Calculated properties

* calcium vanadium oxide (Ca2V3O5) in P42, No. 77: DFT (PBEsol) magnetization M 0.00 μB per atom